Zr₅C₄ in R3̄m, neutral C vacancy, Wyckoff position 6c at (0, 0, 0.3), C-rich limit
functional: r2SCAN meta-GGA
unrelaxed formation energy: 2.19 eV

MgCrB4 in P6/mmm
functional: r2SCAN meta-GGA
plasma frequency: 3.35 eV
rms Fermi velocity: 3.73 ×10⁵ m/s
resistivity times mean free path: 16.9 ×10⁻¹⁶ Ω m²
lowest plasma frequency: 1.19 eV
highest plasma frequency: 4.02 eV
resistivity times mean free path along best axis: 11.8 ×10⁻¹⁶ Ω m²

GaCrRh₂ in P4/mmm
functional: r2SCAN meta-GGA
plasma frequency: 3.39 eV
rms Fermi velocity: 3.27 ×10⁵ m/s
resistivity times mean free path: 15.1 ×10⁻¹⁶ Ω m²
lowest plasma frequency: 3.27 eV
highest plasma frequency: 3.63 eV
resistivity times mean free path along best axis: 14.6 ×10⁻¹⁶ Ω m²

RhRu₂YC in P4/mmm
functional: r2SCAN meta-GGA
mean interband ε2 from 800 to 2500 nm: 22

ZrGe₂O₆ in C2/c, Al incorporated on the Zr sublattice, under the most favorable growth conditions for the defect
functional: r²SCAN with HSE06 band edges
formation energy with Fermi level at valence band top (charge +1): 1.08 eV
formation energy with Fermi level at valence band top (charge 0): 2.14 eV
formation energy with Fermi level at valence band top (charge -1): 3.75 eV

defect chalcopyrite Al₂CdSe₄ in I4̄, temperature: 300 K
functional: r²SCAN+rVV10
lattice thermal conductivity: 4.7 W/(m K)
isotopically pure lattice thermal conductivity: 4.8 W/(m K)
lattice thermal conductivity in 100 nm grains: 2.4 W/(m K)
lattice thermal diffusivity: 3.2 mm²/s
isochoric heat capacity: 1.48 MJ/(m³ K)
heat capacity weighted anharmonic linewidth percent of frequency: 1.0

Cm2Cu2I in P-6m2
functional: r²SCAN+rVV10
sizes of spin moments (with spin-orbit coupling, Cm): 6.73 μB

InAgSTe in Cc, (010) surface plane, 13.0 Å thick film
functional: DFT (PBEsol)
surface ionization energy: 5.46 eV

Mg3Ru2CuSn3 in P-62m
functional: r2SCAN meta-GGA
absorption of a small sphere in water (400 to 700 nm): 12 μm²/μm³
absorption of a small sphere in water (700 to 1350 nm): 6.3 μm²/μm³

Zn₅Au₄Rh in P4/mmm
functional: r2SCAN meta-GGA
states at Fermi level with spin-orbit coupling: 0.25 per eV per atom

AgRaF₄ in I4/mcm
functional: r2SCAN meta-GGA
mean spins with what they induce (Ag): 1 μB

GaAu₆Mg in P4/mmm
functional: r2SCAN meta-GGA
field gradient Vzz (Mg): 0.02 ×10²¹ V/m²
field gradient Vzz (Ga): 0.19 ×10²¹ V/m²
field gradient's asymmetry (Ga): 0.00
quadrupole coupling size (Ga): 0.767 MHz
highest NQR line (Ga): 0.383 MHz

C₈H₂₀Br₄N₂Pb in P2₁/c
functional: r²SCAN shifted to the HSE06 gap + spin-orbit coupling
calculated onset above band gap: 0.00 eV
onset of direct absorption at 10 per μm: 3.53 eV
direct absorption at 589 nm: 0.00 per μm
efficiency of an ideal solar cell 0.5 μm thick by direct absorption: 15.2 %

Tb₅O₁₀Se₂Cl₃ in C2/m
functional: r2SCAN meta-GGA
electrons per atom (filled shells, Tb 5d): 1.2
band centre from the valence band top (filled shells, Tb 5d): -2.45 eV
electrons per atom (filled shells, Se 4p): 2.1
band centre from the valence band top (filled shells, Se 4p): -5.26 eV
electrons per atom (filled shells, Cl 3p): 5.5
band centre from the valence band top (filled shells, Cl 3p): -1.32 eV

LaGe in Pnma
functional: r2SCAN meta-GGA
remark: the magnetic order is undecided
net magnetic moment: 0.15 μB per atom

SnSi₇ in I4̄2m, -1% biaxial strain parallel to (001)
functional: rev-vdW-DF2
volume: 21.6 Å³ per atom

NiZnSrF₆ in P3̄1c, temperature: 300 K
functional: r²SCAN+U
median free path (heat carriers): 18 nm
median speed (heat carriers): 2.5 km/s
median lifetime (heat carriers): 6.6 ps

C4H7N3Se2 in P21/c
functional: rMS-RPBEl
remark: doubtful: it includes the strain energy of another functional's geometry
formation energy: 0.10 eV per atom

Y₂Si₂O₇ in P2₁/m, -1% biaxial strain parallel to (010)
functional: DFT (PBEsol)
remark: doubtful
hole mass (harmonic mean over directions): 3.937 m_e

SnSbSe₄ in P2/m
functional: r²SCAN+rVV10
daylight through a 10 nm film: 48 %
width of hyperbolic range: 0.31 eV
mean interband ε2 from 800 to 2500 nm: 3.5

Ru₂YbBa₃O₉ in P6₃/mmc
functional: HSE06 hybrid DFT
calculated least direct gap: 1.51 eV

KMgMnCl5 in C2/c
functional: r²SCAN+U+rVV10
largest spin moment within a sphere: 4.33 μB

Cs₂I₅Cl in R3̄m
functional: DFT-LDA
formation energy: -1.20 eV per atom

BaCaZn2Ge2 in P-3m1, (10-11) surface, ending in Zn over Ge
functional: r2SCAN meta-GGA
work function: 3.62 eV

VTa₄CaO₁₂ in P1
functional: r²SCAN+U
bulk modulus: 128 GPa

BaLi₂GeSe₃S in Cm
functional: r²SCAN+rVV10
field gradient Vzz (S): 14.2 ×10²¹ V/m²
field gradient's asymmetry (S): 0.04
quadrupole coupling size (S): 23.8 MHz
highest NQR line (S): 11.9 MHz

C₃H₈N₁₀O in P1̄
functional: r²SCAN+rVV10
distance to the next valence band: 0.02 eV

NiCu₄Pt₂Rh in I4/mmm, -1% biaxial strain parallel to (001)
functional: r2SCAN meta-GGA
strain normal to the (001) plane: 1.570 %

Co₅Fe₆Mn in Cmmm
functional: r2SCAN meta-GGA
elastic constant (C44): 131 GPa
elastic constant (C55): 134 GPa
elastic constant (C66): 62.6 GPa

Mo₄W₈V in R3̄m
functional: r2SCAN meta-GGA
formation energy: -0.03 eV per atom

Mg7Bi5 in C2/m
functional: r²SCAN+rVV10
states at the Fermi level per eV per atom of its element (Bi 6s): 0.005
states at the Fermi level per eV per atom of its element (Bi 6p): 0.28

ZnV₂Ti₂ in I4/mmm
functional: r2SCAN meta-GGA
resistivity times mean free path along worst axis: 29.7 ×10⁻¹⁶ Ω m²